| crystal | space group | theory | result |
|---|---|---|---|
| In2Al2PBi3 | Pmm2 | PET-MAD-S 1.6 (machine-learned potential) | cell volume V 253.4 Å³; number of atoms in the cell 8 |
| C6H8FNO2 | P212121 | r2SCAN+rVV10 | cell volume 560.9 Å³; number of atoms in the cell 72 |
| BiAlH6 | Fm-3m | PBEsol | unit cell volume (Z = 4) 454.0 Å³ |
| RbPdCoF5 | Imma | PBE+U | conventional cell volume 539.2 Å³; number of atoms in the cell 32 |
| tantalum vanadium tungsten sulfide (Ta6V13WS38) | P-3 | r2SCAN | unit-cell volume (Z = 1) 1118 Å³; volume per atom 19.28 Å³ |
| strontium tin oxide (Sr2SnO4) | P4_2/ncm | r2SCAN | conventional cell volume 416.6 Å³; number of formula units Z 4 |
| beta-cristobalite AlPO4 | - | r2SCAN | unit cell volume 418.3 Å³; number of formula units Z 4 |
| MgIrLi2 | Fmmm | PBEsol | cell volume 229.6 Å³; number of atoms in the cell 16; volume per atom 14.35 Å³ |